DFT results

PBEsol+DMFT at 600 K with a fixed double counting run on Be17Mn2 [R-3m], double counting: fixed, kelvin: 600 finished: smaller of the magnetic-ion shares of the valence and conduction band edge states in DMFT, taken as 0 when no gap exists or a wide band sets it = 0.0 %
PBEsol+DMFT at 600 K with a fixed double counting run on CoRh2Ge [I4/mmm], double counting: fixed, kelvin: 600 finished: smaller of the magnetic-ion shares of the valence and conduction band edge states in DMFT, taken as 0 when no gap exists or a wide band sets it = 0.0 %, mean long-time local moment on cobalt in dynamical mean-field theory = 1.9 μB
PBEsol+DMFT at 600 K run on CrTa2O6 [P21/c] finished: smaller of the magnetic-ion shares of the valence and conduction band edge states in DMFT, taken as 0 when no gap exists or a wide band sets it = 16 %, mean long-time local moment on chromium in dynamical mean-field theory = 3.8 μB
PBEsol+DMFT at 600 K run on CoBa4O5 [P4/nmm], double counting: following, kelvin: 600 finished: smaller of the magnetic-ion shares of the valence and conduction band edge states in DMFT, taken as 0 when no gap exists or a wide band sets it = 3 %
PBEsol+DMFT at 600 K with a fixed double counting run on Sn3V2Ti3 [P63/mcm], double counting: fixed, kelvin: 600 finished: smaller of the magnetic-ion shares of the valence and conduction band edge states in DMFT, taken as 0 when no gap exists or a wide band sets it = 0.0 %
PBEsol+DMFT at 600 K with a fixed double counting run on Ni2Fe2SiP [P21/m], double counting: fixed, kelvin: 600 finished: smaller of the magnetic-ion shares of the valence and conduction band edge states in DMFT, taken as 0 when no gap exists or a wide band sets it = 0.0 %
PBEsol+DMFT at 600 K with a fixed double counting run on TaMnB [P-62m], double counting: fixed, kelvin: 600 finished: smaller of the magnetic-ion shares of the valence and conduction band edge states in DMFT, taken as 0 when no gap exists or a wide band sets it = 0.0 %, mean long-time local moment on manganese in dynamical mean-field theory = 0.2 μB
PBEsol+DMFT at 600 K with a fixed double counting run on FeScC2 [P4/nmm], double counting: fixed, kelvin: 600 finished: smaller of the magnetic-ion shares of the valence and conduction band edge states in DMFT, taken as 0 when no gap exists or a wide band sets it = 0.0 %
PBEsol+DMFT at 600 K run on Li3GeVO5 [C2/m], double counting: following, kelvin: 600 finished: smaller of the magnetic-ion shares of the valence and conduction band edge states in DMFT, taken as 0 when no gap exists or a wide band sets it = 87 %
PBEsol+DMFT at 600 K with a fixed double counting run on YMnSi [P4/nmm] finished: smaller of the magnetic-ion shares of the valence and conduction band edge states in DMFT, taken as 0 when no gap exists or a wide band sets it = 0.0 %, mean long-time local moment on manganese in dynamical mean-field theory = 3.1 μB
PBEsol+DMFT at 1200 K with a fixed double counting run on Co4MnLu [Cmmm], double counting: fixed, kelvin: 1200 finished: smaller of the magnetic-ion shares of the valence and conduction band edge states in DMFT, taken as 0 when no gap exists or a wide band sets it = 0.0 %
PBEsol+DMFT at 1200 K with a fixed double counting run on GaCo4Fe3 [Im-3m], double counting: fixed, kelvin: 1200 finished: smaller of the magnetic-ion shares of the valence and conduction band edge states in DMFT, taken as 0 when no gap exists or a wide band sets it = 0.0 %
PBEsol+DMFT at 600 K with a fixed double counting run on Co3BaO6 [Cmcm], double counting: fixed, kelvin: 600 finished: smaller of the magnetic-ion shares of the valence and conduction band edge states in DMFT, taken as 0 when no gap exists or a wide band sets it = 0.0 %
PBEsol+DMFT at 600 K with a fixed double counting run on RuCoSr2O6 [Cmc21], double counting: fixed, kelvin: 600 finished: smaller of the magnetic-ion shares of the valence and conduction band edge states in DMFT, taken as 0 when no gap exists or a wide band sets it = 0.0 %
PBEsol+DMFT at 600 K run on Ni2CuO3 [C2/m], double counting: following, kelvin: 600 finished: smaller of the magnetic-ion shares of the valence and conduction band edge states in DMFT, taken as 0 when no gap exists or a wide band sets it = 26 %
PBEsol+DMFT at 600 K run on beta-cobalt pyroarsenate [C2/m], double counting: following, kelvin: 600 finished: smaller of the magnetic-ion shares of the valence and conduction band edge states in DMFT, taken as 0 when no gap exists or a wide band sets it = 0.0 %, mean long-time local moment on cobalt in dynamical mean-field theory = 2.9 μB
PBEsol+DMFT at 600 K with a fixed double counting run on PdMnP [P4/nmm], double counting: fixed, kelvin: 600 finished: smaller of the magnetic-ion shares of the valence and conduction band edge states in DMFT, taken as 0 when no gap exists or a wide band sets it = 0.0 %
PBEsol+DMFT at 600 K run on vanadium monoxide [P63/mmc], double counting: following, kelvin: 600 finished: smaller of the magnetic-ion shares of the valence and conduction band edge states in DMFT, taken as 0 when no gap exists or a wide band sets it = 93 %
PBEsol+DMFT at 600 K run on B1 manganese(II) oxide, double counting: following, kelvin: 600 finished: smaller of the magnetic-ion shares of the valence and conduction band edge states in DMFT, taken as 0 when no gap exists or a wide band sets it = 0.0 %, mean long-time local moment on manganese in dynamical mean-field theory = 4.8 μB
PBEsol+DMFT at 600 K with U = 7 eV run on VCs2Br6 [I4/mmm], u: 7.0, double counting: following, kelvin: 600 finished: smaller of the magnetic-ion shares of the valence and conduction band edge states in DMFT, taken as 0 when no gap exists or a wide band sets it = 0.0 %
PBEsol+DMFT at 600 K with a fixed double counting run on Ni2YO4 [I41/a], double counting: fixed, kelvin: 600 finished: smaller of the magnetic-ion shares of the valence and conduction band edge states in DMFT, taken as 0 when no gap exists or a wide band sets it = 0.0 %
PBEsol+DMFT at 600 K with a fixed double counting run on Ga3Co5 [P4/mmm], double counting: fixed, kelvin: 600 finished: smaller of the magnetic-ion shares of the valence and conduction band edge states in DMFT, taken as 0 when no gap exists or a wide band sets it = 0.0 %
PBEsol+DMFT at 600 K run on CaCoSi2O6 [C2/c], double counting: following, kelvin: 600 finished: smaller of the magnetic-ion shares of the valence and conduction band edge states in DMFT, taken as 0 when no gap exists or a wide band sets it = 56 %, mean long-time local moment on cobalt in dynamical mean-field theory = 2.9 μB
PBEsol+DMFT at 600 K with a fixed double counting run on Ni3GeH [Pm-3m] finished: smaller of the magnetic-ion shares of the valence and conduction band edge states in DMFT, taken as 0 when no gap exists or a wide band sets it = 0.0 %